Calculated properties

With DFT (r2SCAN), we obtain for tin-119 Mössbauer spectra of BaAg<sub>2</sub>GaSn [P4/nmm, #129] an isomer shift against CaSnO3 or SnO2 (Sn) of 2.26 mm/s, a quadrupole splitting (Sn) of 1.55 mm/s, a field gradient Vzz (Sn) of -18.7 ×10²¹ V/m² and a field gradient's asymmetry (Sn) of 0.00.
With DFT (r2SCAN), we obtain for tin-119 Mössbauer spectra of In<sub>10</sub>GaSn<sub>4</sub> [I4/m, #87] an isomer shift against CaSnO3 or SnO2 (Sn) of 2.30 mm/s, a quadrupole splitting (Sn) of 0.10 mm/s, a field gradient Vzz (Sn) of -1.21 ×10²¹ V/m² and a field gradient's asymmetry (Sn) of 0.10.
With DFT (r2SCAN), we obtain for the 119Sn Mössbauer spectrum of BaSrSnGe [Amm2] an isomer shift against CaSnO3 or SnO2 (Sn) of 1.97 mm/s, a quadrupole splitting (Sn) of 1.68 mm/s, a field gradient Vzz (Sn) of -18.6 ×10²¹ V/m² and a field gradient's asymmetry (Sn) of 0.76.
Calculations on tin-119 Mössbauer spectra of SnGeP<sub>2</sub> [Ima2, #46] with DFT (r2SCAN) yield an isomer shift against CaSnO3 or SnO2 (Sn) of 2.22 mm/s, a quadrupole splitting (Sn) of 0.27 mm/s, a field gradient Vzz (Sn) of -3.22 ×10²¹ V/m² and a field gradient's asymmetry (Sn) of 0.19.
With DFT (r2SCAN), we obtain for tin-119 Mössbauer spectra of SmPtSn [Pnma, #62] an isomer shift against CaSnO3 or SnO2 (Sn) of 1.64 mm/s, a quadrupole splitting (Sn) of -0.77 mm/s, a field gradient Vzz (Sn) of 9.23 ×10²¹ V/m² and a field gradient's asymmetry (Sn) of 0.09.
Calculations on tin-119 Mössbauer spectra of LiMgPtSn [F-43m, #216] with DFT (r2SCAN) yield an isomer shift against CaSnO3 or SnO2 (Sn) of 1.53 mm/s and a quadrupole splitting (Sn) of 0.00 mm/s.
With DFT (r2SCAN), we obtain for tin-119 Mössbauer spectra of ZrCoNiSn [F-43m, #216] an isomer shift against CaSnO3 or SnO2 (Sn) of 1.23 mm/s, a quadrupole splitting (Sn) of 0.13 mm/s, a field gradient Vzz (Sn) of -1.56 ×10²¹ V/m² and a field gradient's asymmetry (Sn) of 0.00.
With r2SCAN+rVV10, we obtain for tin-119 Mössbauer spectra of CrSn<sub>2</sub>F<sub>6</sub> [P-1, #2] an isomer shift against CaSnO3 or SnO2 (Sn) of 3.40 mm/s, a quadrupole splitting (Sn) of 1.38 mm/s, a field gradient Vzz (Sn) of -16.6 ×10²¹ V/m² and a field gradient's asymmetry (Sn) of 0.09.
With r2SCAN+rVV10, we obtain for tin-119 Mössbauer spectra of LaAuSnTe<sub>3</sub> [P2<sub>1</sub>/m, #11] an isomer shift against CaSnO3 or SnO2 (Sn) of 3.69 mm/s, a quadrupole splitting (Sn) of 0.48 mm/s, a field gradient Vzz (Sn) of -5.74 ×10²¹ V/m² and a field gradient's asymmetry (Sn) of 0.31.
With DFT (r2SCAN), we obtain for tin-119 Mössbauer spectra of Ni<sub>2</sub>InSnO<sub>6</sub> [R3, #146] an isomer shift against CaSnO3 or SnO2 (Sn) of 0.30 mm/s, a quadrupole splitting (Sn) of -0.40 mm/s, a field gradient Vzz (Sn) of 4.80 ×10²¹ V/m² and a field gradient's asymmetry (Sn) of 0.00.
With DFT (r2SCAN), we obtain for the 119Sn Mössbauer spectrum of Sc3Ni2RhSn3 [P-62m] an isomer shift against CaSnO3 or SnO2 (Sn) of 1.60 mm/s, a quadrupole splitting (Sn) of -0.84 mm/s, a field gradient Vzz (Sn) of 9.92 ×10²¹ V/m² and a field gradient's asymmetry (Sn) of 0.40.
Calculations on tin-119 Mössbauer spectra of Ag<sub>2</sub>Au<sub>8</sub>Sn [C2/m, #12] with DFT (r2SCAN) yield an isomer shift against CaSnO3 or SnO2 (Sn) of 2.23 mm/s, a quadrupole splitting (Sn) of 0.19 mm/s, a field gradient Vzz (Sn) of -2.17 ×10²¹ V/m² and a field gradient's asymmetry (Sn) of 0.45.